DFT results

monoclinic TlAuSnTe₂ [P2/c] by r²SCAN+rVV10 -> volume of the conventional unit cell 324.8 Å³, number of formula units Z 2
monoclinic ScInN₂ [C2/m] by SevenNet-l3i5+D3(BJ) (machine-learned potential) -> volume of the conventional unit cell 288.4 Å³, number of formula units Z 6
rhombohedral Si₃Ge₃N₈ [R3] by GGA-PBEsol -> volume of the conventional unit cell (hexagonal axes) 438.4 Å³, number of formula units Z 3
LiRhPdBi [F-43m] by GGA-PBE -> volume of the conventional unit cell (Z = 4) 268.7 Å³
monoclinic TaNb₃As₄Se₄ [C2] by PET-OMat-S (machine-learned potential) -> volume of the conventional unit cell 457.9 Å³, number of formula units Z 2, volume per atom 19.08 Å³
triclinic Cu₂ZnGeTe₃Se [P1] by HSE06 hybrid DFT -> volume of the conventional unit cell (8 atoms) 208.9 Å³
rhombohedral Cs₃Au₃Bi₂ [R3̄m] by GGA-PBE -> volume of the conventional unit cell (hexagonal axes, Z = 3) 972.5 Å³
orthorhombic ordered ZnSiAs₀.₅P₁.₅ [P222₁] by r²SCANh -> volume of the conventional unit cell 311.7 Å³, number of atoms in the cell 16, volume per atom 19.48 Å³
monoclinic Hf₂ZrTi₃H₆ [Pm] by SevenNet-l3i5 (machine-learned potential) -> volume of the conventional unit cell 137.5 Å³, number of formula units Z 1
trigonal CoCuAl₃ [P3m1] by MACE-MPA-0 (machine-learned potential) -> volume of the conventional unit cell 70.53 Å³, number of atoms in the cell 5, volume per atom 14.11 Å³
MgBe2P2 [P-3m1] by r2SCAN meta-GGA -> volume of the conventional unit cell 71.35 Å³, number of formula units Z 1, volume per atom 14.27 Å³
tetragonal RaMn₂N₂ [I4/m] by r2SCAN meta-GGA -> volume of the conventional unit cell 403.8 Å³, number of atoms in the cell 20
CaPt3In6 [P21/m] by r2SCAN meta-GGA -> volume of the conventional unit cell 439.0 Å³, number of formula units Z 2, volume per atom 21.95 Å³
tetragonal Nb₄WSiB₂ [I4/mcm] by r2SCAN meta-GGA -> volume of the conventional unit cell 443.2 Å³, number of atoms in the cell 32
tetragonal CaIrSi₃ [I4mm] by PET-MAD-S 1.6 (machine-learned potential) -> volume of the conventional unit cell 174.0 Å³, number of formula units Z 2
LaSc3Nb4(PO4)8(SO4)4 [P1] by r²SCANh -> volume of the conventional unit cell (Z = 1) 992.8 Å³, volume per atom 14.60 Å³
monoclinic Zr₄Se₅S₃ [Cm] by r²SCAN+D3(BJ) -> volume of the conventional unit cell 585.9 Å³, number of formula units Z 2
O1-CoO2 [P-3m1] by r²SCAN+U+rVV10 -> volume of the conventional unit cell 29.55 Å³, number of formula units Z 1, volume per atom 9.850 Å³
CsZnSbCl6 [P312] by GGA-PBEsol -> volume of the conventional unit cell 294.4 Å³, number of atoms in the cell 9
AuIn2SnBi [P3m1] by PET-OMat-S (machine-learned potential) -> volume of the conventional unit cell 142.3 Å³, number of atoms in the cell 5
orthorhombic CaYAgTe₃ [Cmcm] by GGA-PBEsol -> volume of the conventional unit cell 677.9 Å³, number of atoms in the cell 24, volume per atom 28.25 Å³
monoclinic SnPbGe₃Si₃ [Pm] by HSE06 hybrid DFT -> volume of the conventional unit cell 199.1 Å³, number of atoms in the cell 8
orthorhombic Cs₂Ni₃Se₄ [Fmmm] by r²SCAN+rVV10 -> volume of the conventional unit cell (36 atoms) 935.6 Å³, volume per atom 25.99 Å³
rhombohedral BaSrPt [R3m] by r2SCAN meta-GGA -> volume of the conventional unit cell (hexagonal axes) 380.2 Å³, number of formula units Z 3, volume per atom 42.25 Å³
cubic La₂CuTiO₆ [Fm3̄m] by MACE-MPA-0 (machine-learned potential) -> volume of the conventional unit cell (40 atoms) 490.6 Å³, volume per atom 12.27 Å³
monoclinic CsKSiTe₂Se [C2/m] by r²SCAN+rVV10 -> volume of the conventional unit cell 922.3 Å³, number of atoms in the cell 24
rhombohedral Ba₃LaSb₃ [R3c] by r2SCAN meta-GGA -> volume of the conventional unit cell (hexagonal axes, 42 atoms) 1652 Å³, volume per atom 39.33 Å³
monoclinic Ba₄CaMg₃Ge₄ [Pm] by PET-OMAD-S (machine-learned potential) -> volume of the conventional unit cell (12 atoms) 343.4 Å³
orthorhombic BaSrRu₂O₆ [Imm2] by GGA-PBEsol -> volume of the conventional unit cell 246.1 Å³, number of formula units Z 2, volume per atom 12.31 Å³
monoclinic NaBC₇ [P2/m] by r2SCAN meta-GGA -> volume of the conventional unit cell 567.0 Å³, number of formula units Z 6
spinel CdAl₂S₄ by r²SCAN+rVV10 -> volume of the conventional unit cell 1080 Å³, number of atoms in the cell 56
trigonal RbKPb₂Sb₂ [P3m1] by GGA-PBEsol -> volume of the conventional unit cell 230.2 Å³, number of formula units Z 1, volume per atom 38.37 Å³